Calculated properties

When Pt4Ni3Ti in I4/mmm is calculated with r2SCAN meta-GGA, the mean Ti Bader volume is 8.5 Å^3, the mean Ni Bader volume is 10.4 Å^3 and the mean Pt Bader volume is 17.1 Å^3.
We ran r²SCAN+rVV10 on RbAgZnSe2 in Cmme and found that its mean Rb Bader volume is 29.2 Å^3, its mean Ag Bader volume is 23.9 Å^3, its mean Zn Bader volume is 13.9 Å^3 and its mean Se Bader volume is 33.9 Å^3.
We ran r2SCAN meta-GGA on SnCu4Ca2Sb3 in P-4m2 and found that its mean Ca Bader volume is 15.0 Å^3, its mean Cu Bader volume is 16.9 Å^3, its mean Sn Bader volume is 25.6 Å^3 and its mean Sb Bader volume is 29.8 Å^3.
When Ag3Ca in P63/mmc is calculated with r2SCAN meta-GGA, the mean Ca Bader volume is 13.5 Å^3 and the mean Ag Bader volume is 23.2 Å^3.
When Zn3V4Sc2N3 in C2/c is calculated with r2SCAN meta-GGA, the mean Sc Bader volume is 10.5 Å^3, the mean V Bader volume is 10.2 Å^3, the mean Zn Bader volume is 18.6 Å^3 and the mean N Bader volume is 10.7 Å^3.
When AcSrON in P4/mmm is calculated with r2SCAN meta-GGA, the mean Sr Bader volume is 17.7 Å^3, the mean Ac Bader volume is 23.2 Å^3, the mean O Bader volume is 17.6 Å^3 and the mean N Bader volume is 19.0 Å^3.
When CrCoMg14O16 in P4/mmm is calculated with r²SCAN+U, the mean Mg Bader volume is 4.5 Å^3, the mean Co Bader volume is 9.8 Å^3, the mean Cr Bader volume is 8.3 Å^3 and the mean O Bader volume is 13.7 Å^3.
When Au2IrSc5 in Pbam is calculated with r2SCAN meta-GGA, the mean Sc Bader volume is 11.9 Å^3, the mean Ir Bader volume is 36.0 Å^3 and the mean Au Bader volume is 33.1 Å^3.